Compound	Space group	Case	Functional	Remark	Result
trigonal SbGaSO6	P312, #149	-	DFT (PBEsol)	-	directional harmonic mean hole mass ⟨1/mh*⟩⁻¹ 0.483 m_0; G_VRH 53.17 GPa; polycrystalline Young's modulus (Hill) 144.1 GPa; second-order elastic constant C11 283.9 GPa; second-order elastic constant C12 179.7 GPa
rhombohedral AlInS3	R3c, #161	-	HLE17	-	directional harmonic mean hole mass ⟨1/mh*⟩⁻¹ 0.848 m_0
orthorhombic ordered InP0.8As0.2	Imm2, #44	-	DFT (PBEsol)	-	directional harmonic mean hole mass ⟨1/mh*⟩⁻¹ 0.080 m_0; G_VRH 31.09 GPa; polycrystalline Young's modulus (Hill) 80.35 GPa; Poisson's ratio νH in the Hill approximation 0.292; HV (empirical estimate) 4.695 GPa
monoclinic AlGa4BAs4Sb2	Cm, #8	-	DFT (PBEsol)	-	directional harmonic mean hole mass ⟨1/mh*⟩⁻¹ 0.089 m_0
LaLuV2O8	I-4m2	-	optB88-vdW	doubtful	directional harmonic mean hole mass ⟨1/mh*⟩⁻¹ 4.275 m_0
hexagonal MoW2Se6	P-6m2, #187	under an applied pressure of 0.5 GPa	r2SCAN+D3(BJ)	-	directional harmonic mean hole mass ⟨1/mh*⟩⁻¹ 0.888 m_0
orthorhombic ordered In0.5Al0.5Se	Pnma, #62	-	r2SCAN meta-GGA	-	directional harmonic mean hole mass ⟨1/mh*⟩⁻¹ 1.204 m_0
rhombohedral ordered SrTe0.25Se0.75	R-3m, #166	-	optPBE-vdW	-	directional harmonic mean hole mass ⟨1/mh*⟩⁻¹ 0.532 m_0
tetragonal Al5P2As2Sb	I-4m2, #119	-	TASK	doubtful	directional harmonic mean hole mass ⟨1/mh*⟩⁻¹ 0.416 m_0
CuVF6	R-3	-	DFT (PBEsol)	doubtful	directional harmonic mean hole mass ⟨1/mh*⟩⁻¹ 1.182 m_0
trigonal ordered BaCl1.5Br0.5	P-3m1, #164	-	DFT (PBEsol)	-	directional harmonic mean hole mass ⟨1/mh*⟩⁻¹ 0.925 m_0; second-order elastic constant C11 54.52 GPa; second-order elastic constant C12 57.19 GPa; second-order elastic constant C13 15.69 GPa; second-order elastic constant C33 22.25 GPa
orthorhombic TaRbCl6	Cmme, #67	under an applied pressure of 2.5 GPa	rVV10	-	directional harmonic mean hole mass ⟨1/mh*⟩⁻¹ 2.509 m_0
triclinic As2S3	P-1, #2	uniaxially strained by +0.5% along [010]	rev-vdW-DF2	-	directional harmonic mean hole mass ⟨1/mh*⟩⁻¹ 1.282 m_0; E(ε) − E(0) 0.036 meV per atom; σ_uniaxial (tensile > 0) 0.061 GPa
trigonal ordered Cd0.75Zn0.25Te	P3m1, #156	-	LMBJ	-	directional harmonic mean hole mass ⟨1/mh*⟩⁻¹ 0.372 m_0
monoclinic CdAg2GeSeS3	Cm, #8	-	DFT (PBEsol)	doubtful: the gap is so narrow that the bands may be inverted	directional harmonic mean hole mass ⟨1/mh*⟩⁻¹ 0.168 m_0
tetragonal PbAuSeF	P4/nmm, #129	in the AgPbSeF lattice	optB88-vdW	-	directional harmonic mean hole mass ⟨1/mh*⟩⁻¹ 0.418 m_0